Simulation summary

* cubic ordered Al₀.₂₅In₀.₇₅P [P4̄3m]: DFT-PBE enthalpy of mixing ΔH_mix from the F4̄3m end members InP and AlP 11.73 meV per atom
* cubic ordered Al₀.₇₅In₀.₂₅P [P4̄3m]: DFT (LDA) (remark: doubtful: it includes the strain energy of another functional's geometry) enthalpy of mixing ΔH_mix from the F4̄3m end members InP and AlP 8.046 meV per atom